Computed values

Na₅PuO₆ (C2/m) was studied in r2SCAN+U, where its net magnetization equals 0.08 μB per atom.

The (110) surface of Ta8Sn (I4/mmm) (20.8 Å film) was studied in PBEsol, where its WF equals 4.92 eV.

K vacancy in KBH4 (P42/nmc) was studied in HSE06, where its (+3/+1) thermodynamic transition level above the valence band edge equals 1.76 eV, its (+3/+1) thermodynamic transition level below the conduction band edge equals 5.64 eV, its (+1/-1) thermodynamic transition level above the valence band edge equals 2.98 eV and its (+1/-1) thermodynamic transition level below the conduction band edge equals 4.42 eV.

Within r²SCAN, Ba₄Bi₃CuO₁₂ (Im3̄m) (remark: has imaginary modes) is found to have a minimum phonon frequency (negative if imaginary) of -68 cm⁻¹.

Within r2SCAN+rVV10, Ni(111) bonded to ZnAl₂O₄(001) (spinel type) is found to have an equilibrium interface separation deq of 1.58 Å.

Within r²SCAN, Ca₂ZrO₃ (Pm) is found to have a cell volume per atom of 14.2 Å³/atom.

Zn2Ga10Sn (Fmmm) was studied in r²SCAN, where its hyperbolic window width equals 0.00 eV and its average interband ε₂ between 800 and 2500 nm equals 127.

cesium trifluorostannate (Pnma) was studied in HSE06, where its calculated band-gap energy equals 4.72 eV.

VNiRuPt (Pmmm) was studied in r2SCAN + SOC, where its orbital moment μL of V for spins parallel to the a axis equals -0.012 μB.

ZrRh (Cmmm) was studied in PBEsol, where its DOS within ~0.2 eV of EF equals 0.917 states/eV per atom and its mean Fermi velocity ⟨vF⟩ equals 4.632 10⁵ m/s.

Within r²SCAN, MgHgO₂ (R3̄m) (T/K = 300) is found to have a κL,a of 18 W/(m K), a lattice thermal conductivity along the b axis of 18 W/(m K) and a lattice thermal conductivity along the c axis of 29 W/(m K).

BaSeS₃ (P2₁/m) was studied in r2SCAN+rVV10, where its elastic stiffness C11 equals 67.9 GPa, its elastic stiffness C12 equals 20.2 GPa, its elastic stiffness C13 equals 13.0 GPa, its elastic stiffness C22 equals 65.2 GPa, its elastic stiffness C23 equals 19.2 GPa and its elastic stiffness C33 equals 37.6 GPa.